Simulation summary

* Bi2In2Au5Co (space group P3m1): DFT (PBEsol) unit cell volume 212.4 Å³, number of formula units Z 1
* Pd5PtAg2 (space group P2/m): EAM (force field) volume of the conventional unit cell 121.6 Å³, number of formula units Z 1